{"compound": "MnIrO6", "space_group": "C2, No. 5", "method": "r2SCAN+rVV10 shifted to the HSE06 gap", "computed absorption edge offset above E_g [eV]": 0.10, "photon energy hν at the 10 per micron onset of direct absorption [eV]": 1.66, "coefficient of direct absorption for 589 nm light [per μm]": 24, "ideal solar cell efficiency for a 0.5 μm thick absorber with direct absorption only [%]": 27.9}
{"compound": "MnSnCl4", "space_group": "Pmn21, No. 31", "method": "r2SCAN+U+rVV10", "effective hole mass along the crystallographic c axis [m0]": 1.3, "effective mass of holes in the b direction [m0]": 6.6, "m_h* (∥ a) [m0]": 7.3}
{"compound": "Bi2Te2O7", "space_group": "C2/m", "system": "holes", "method": "r2SCAN + SOC", "maximum PF/τ at 300 K [×10¹⁰ W/(m K² s)]": 14, "maximum PF/τ at 600 K [×10¹⁰ W/(m K² s)]": 23, "maximum PF/τ at 900 K [×10¹⁰ W/(m K² s)]": 27}
{"compound": "Sc3AlN2", "space_group": "P63/mmc, No. 194", "method": "DFT-r2SCAN", "plasma energy [eV]": 3.96, "root-mean-square Fermi velocity [×10⁵ m/s]": 4.94, "figure of merit ρ_0λ [×10⁻¹⁶ Ω m²]": 16.3, "min. plasma freq. [eV]": 1.41, "largest principal plasma frequency [eV]": 4.74, "resistivity scaling figure of merit ρλ for the best axis [×10⁻¹⁶ Ω m²]": 11.6}
{"compound": "In2Ga2P3As", "space_group": "Fmm2, No. 42", "method": "GW (G0W0 from r2SCAN)", "computed largest E_g near the Fermi energy [eV]": 1.512, "computed electronic gap between occupied and empty levels [eV]": 1.512}
{"compound": "Ca2Pd3Si", "space_group": "R-3m, No. 166", "method": "SCAN", "volume per atom [A^3/atom]": 17.9}
{"compound": "Y2Cu2O5", "space_group": "C2/m, No. 12", "method": "DFT-r2SCAN", "average phonon frequency of the Y atoms [1/cm]": 172, "average phonon frequency of the Cu atoms [1/cm]": 226, "average phonon frequency of the O atoms [1/cm]": 398}
{"compound": "NiGa(BO3)2", "space_group": "P-1, No. 2", "system": "for T = 600 K", "method": "r2SCAN+U", "median mean free path Λ of thermal energy carriers [nm]": 15, "median velocity of the phonons responsible for heat conduction [km/s]": 4.2, "median relaxation time of heat-carrying phonons [ps]": 2.9}